* SrTeO₃·H₂O [P2₁/c]: r2SCAN+rVV10 one-dimensional rms displacement of Sr atoms at 298 K 0.104 Å, one-dimensional rms displacement of H atoms at 298 K 0.170 Å, one-dimensional rms displacement of Te atoms at 298 K 0.097 Å, one-dimensional rms displacement of O atoms at 298 K 0.135 Å
* η-AuSn₄ [Ccce]: r²SCAN one-dimensional rms displacement of Au atoms at 298 K 0.130 Å, one-dimensional rms displacement of Sn atoms at 298 K 0.134 Å
* BaGd₂Sc₂O₇ [P4₂/mnm]: r²SCAN one-dimensional rms displacement of Ba atoms at 298 K 0.082 Å, one-dimensional rms displacement of Gd atoms at 298 K 0.066 Å, one-dimensional rms displacement of Sc atoms at 298 K 0.062 Å, one-dimensional rms displacement of O atoms at 298 K 0.085 Å
* Bi₂Se₂S [R3m]: r2SCAN+rVV10 one-dimensional rms displacement of Bi atoms at 298 K 0.114 Å, one-dimensional rms displacement of Se atoms at 298 K 0.106 Å, one-dimensional rms displacement of S atoms at 298 K 0.111 Å
* GdLu₃S₆ [P2₁/m]: r²SCAN one-dimensional rms displacement of Gd atoms at 298 K 0.082 Å, one-dimensional rms displacement of Lu atoms at 298 K 0.083 Å, one-dimensional rms displacement of S atoms at 298 K 0.084 Å
* KLaSiS₄ [P2₁]: r2SCAN+rVV10 one-dimensional rms displacement of K atoms at 298 K 0.161 Å, one-dimensional rms displacement of La atoms at 298 K 0.114 Å, one-dimensional rms displacement of Si atoms at 298 K 0.107 Å, one-dimensional rms displacement of S atoms at 298 K 0.125 Å
* β-diniobium carbide: r²SCAN one-dimensional rms displacement of Nb atoms at 298 K 0.054 Å, one-dimensional rms displacement of C atoms at 298 K 0.062 Å
* ordered In₀.₇₅Ga₀.₂₅N [Cm]: r²SCAN one-dimensional rms displacement of In atoms at 298 K 0.070 Å, one-dimensional rms displacement of Ga atoms at 298 K 0.068 Å, one-dimensional rms displacement of N atoms at 298 K 0.074 Å
* HfVGe [P4/nmm]: r²SCAN one-dimensional rms displacement of Hf atoms at 298 K 0.060 Å, one-dimensional rms displacement of V atoms at 298 K 0.065 Å, one-dimensional rms displacement of Ge atoms at 298 K 0.063 Å
* Sr₃MgPdO₆ [R3̄c]: r²SCAN one-dimensional rms displacement of Sr atoms at 298 K 0.073 Å, one-dimensional rms displacement of Mg atoms at 298 K 0.076 Å, one-dimensional rms displacement of Pd atoms at 298 K 0.054 Å, one-dimensional rms displacement of O atoms at 298 K 0.081 Å
* In2AlN3 [Cmc21]: r²SCAN one-dimensional rms displacement of In atoms at 298 K 0.067 Å, one-dimensional rms displacement of Al atoms at 298 K 0.062 Å, one-dimensional rms displacement of N atoms at 298 K 0.070 Å
* Nb₂NiSe₂S₄ [C2/m]: r2SCAN+rVV10 one-dimensional rms displacement of Ni atoms at 298 K 0.097 Å, one-dimensional rms displacement of Nb atoms at 298 K 0.083 Å, one-dimensional rms displacement of Se atoms at 298 K 0.091 Å, one-dimensional rms displacement of S atoms at 298 K 0.094 Å